Crystal; Symmetry; Method; Result
KTlCl₂; P4/mmm, #123; r2SCAN+rVV10; "density 4.89 g/cm³; energy above competing phases 17 meV/atom; cohesive energy 3.21 eV/atom"
LiSrBi; P63/mmc; r2SCAN+rVV10; "density 5.76 g/cm³; energy above competing phases 13 meV/atom; cohesive energy 3.03 eV/atom"
Ti4SnN3; P63/mmc; r2SCAN meta-GGA; "density 6.19 g/cm³; energy above competing phases 21 meV/atom; cohesive energy 6.09 eV/atom; states at Fermi level 0.50 per eV per atom"
ZrGaAl₂; I4/mmm, #139; DFT (PBEsol); "density 5.18 g/cm³; states at Fermi level 0.31 per eV per atom"